First-principles data

According to DFT (r2SCAN), CoMn2S4 (Imma) has a unit cell volume of 486.6 Å³ and a number of atoms in the cell of 28.
At the r2SCAN+rVV10 level, WC-type zirconium monotelluride shows a unit cell volume (Z = 1) of 47.96 Å³.
At the r2SCAN+rVV10 level, NbN (Fm-3m) shows a unit cell volume of 87.66 Å³, a number of formula units Z of 4 and a volume per atom of 10.96 Å³.
At the SevenNet-0 (machine-learned potential) level, Ag2In (P63/mmc, #194) shows a unit cell volume (Z = 2) of 119.6 Å³.
According to hybrid DFT (HSE06), Mo2InSn3 (Fmm2) has a unit cell volume (24 atoms) of 495.6 Å³ and a volume per atom of 20.65 Å³.
According to DFT (r2SCAN), ZrRh4Ga3 (R-3m, #166) has a unit cell volume (hexagonal axes, 24 atoms) of 349.7 Å³.
According to DFT (r2SCAN), Ba3Nb4O12 (Im-3m, #229) has a unit cell volume (Z = 2) of 532.0 Å³.
At the DFT-PBEsol level, hexagonal zinc monoselenide shows a unit cell volume (4 atoms) of 89.39 Å³.
According to r2SCAN+rVV10, Pd3Hg5Te (P-4m2) has a unit cell volume (36 atoms) of 795.2 Å³.
According to DFT-PBEsol, Ti3Co3GeSi2 (P-62m, #189) has a unit cell volume of 115.5 Å³ and a number of formula units Z of 1.
According to PET-OMAD-S (machine-learned potential), Cd2SeTe (Cm, #8) has a unit cell volume of 746.0 Å³, a number of formula units Z of 6 and a volume per atom of 31.08 Å³.
According to DFT (r2SCAN), ZnAc2O4 (I4/mmm, #139) has a unit cell volume (Z = 2) of 208.7 Å³.
According to r2SCAN0, Cd4HgSe2Te3 (Imm2, #44) has a unit cell volume of 642.5 Å³ and a number of formula units Z of 2.
At the revPBE level, Cs2FeS2 (Ibam, #72) shows a unit cell volume of 686.3 Å³ and a number of formula units Z of 4.
According to vdW-DF, In3Ga3N4Sb2 (Cm, #8) has a unit cell volume of 485.1 Å³ and a number of formula units Z of 2.
At the DFT-PBEsol level, Sc4RhPt2Pd (R-3m, #166) shows a unit cell volume (hexagonal axes, 24 atoms) of 409.7 Å³.
At the DFT (LDA) level, Cs2Zn2AsP (C2/m, #12) shows a unit cell volume of 665.6 Å³, a number of formula units Z of 4 and a volume per atom of 27.73 Å³.
According to DFT (r2SCAN), HgZnGeS4 (I-4, #82) has a unit cell volume (Z = 2) of 315.1 Å³.
According to hybrid DFT (HSE06), PdIn2 (I4/mcm, #140) has a unit cell volume (Z = 4) of 247.8 Å³.
According to PET-OMat-S (machine-learned potential), Zr3NbN4 (P4/mmm, #123) has a unit cell volume (8 atoms) of 95.02 Å³.
At the r2SCAN+rVV10 level, RbV3Sb5 (P6/mmm, #191) shows a unit cell volume of 237.2 Å³ and a number of atoms in the cell of 9.
According to MACE-MPA-0 (machine-learned potential), Sc3Ir2Zn (P4/mmm) has a unit cell volume (6 atoms) of 104.3 Å³.
At the DFT (r2SCAN) level, CuSiF6 (P-31c) shows a unit cell volume of 167.7 Å³ and a number of atoms in the cell of 16.
According to PET-OMat-S (machine-learned potential), Cu2ZnTiS4 (I-4, #82) has a unit cell volume of 308.0 Å³ and a number of atoms in the cell of 16.